{"formula": "FeV₇", "sg": "No. 139", "xc": "MACE-MPA-0 (machine-learned potential)", "formation energy from the elements [eV/atom]": -0.09}
{"formula": "AuPd₄Sr₂Sb₃", "sg": "No. 115", "xc": "r2SCAN", "formation energy from the elements [eV/atom]": -0.78}
{"formula": "SnSc₂ZnO₆", "sg": "No. 146", "xc": "PBEsol", "formation energy from the elements [eV/atom]": -2.60}
{"formula": "TlNaK₂Cl₆", "sg": "No. 14", "xc": "r2SCAN+rVV10", "formation energy from the elements [eV/atom]": -1.77}
{"formula": "PdNiSc₂", "sg": "No. 123", "case": "(4+4) SL", "xc": "SevenNet-l3i5 (machine-learned potential)", "formation energy from the elements [eV/atom]": -0.71}
{"formula": "ZnAg₂SrF₆", "sg": "No. 14", "xc": "r2SCAN", "formation energy from the elements [eV/atom]": -2.46}
{"formula": "TiV3C2As2", "sg": "P3m1", "xc": "r2SCAN", "formation energy from the elements [eV/atom]": -0.73}
{"formula": "AmLi₃S₃", "sg": "No. 148", "xc": "r2SCAN", "formation energy from the elements [eV/atom]": -1.66}
{"formula": "BaTeF₆", "sg": "No. 8", "xc": "r2SCAN", "formation energy from the elements [eV/atom]": -2.99}
{"formula": "CdNa₄OF₄", "sg": "No. 139", "xc": "r2SCAN", "formation energy from the elements [eV/atom]": -2.62}
{"formula": "Ru₆VTi₅", "sg": "No. 71", "xc": "r2SCAN", "formation energy from the elements [eV/atom]": -0.74}
{"formula": "UHg₂RbI₆", "sg": "No. 148", "xc": "r2SCAN+U", "formation energy from the elements [eV/atom]": -0.83}
{"formula": "Rb6SnCl8", "sg": "R-3", "xc": "r2SCAN+rVV10", "formation energy from the elements [eV/atom]": -2.06}
{"formula": "AlMg₅Y₆", "sg": "No. 65", "xc": "r2SCAN", "formation energy from the elements [eV/atom]": -0.18}
{"formula": "FeCoSe₄", "sg": "No. 14", "xc": "r2SCAN", "formation energy from the elements [eV/atom]": -0.28}
{"formula": "C₁₃H₆S₁₂", "sg": "No. 2", "xc": "PET-MAD-S 1.6 (machine-learned potential)", "remark": "doubtful: it includes the strain energy of another functional's geometry", "formation energy from the elements [eV/atom]": 0.19}